DFT results

With GGA-PBEsol, we obtain for Cu2CoGeS4 (I-42m) (remark: not the ground state; doubtful: the moment doesn't fit the electron count, so bands are partly filled on this k-mesh) a density of states within about 0.4 eV of the Fermi level of 0.480 states/eV per atom, a spin polarisation near the Fermi level of -42.35 % and a largest spin moment on one atom of 1.826 μB.

Calculations on TiV3SSe7 (Pm) with r2SCAN+D3(BJ) yield a density of states within about 0.4 eV of the Fermi level of 0.272 states/eV per atom, a spin polarisation near the Fermi level of 55.51 % and a largest spin moment on one atom of 1.135 μB.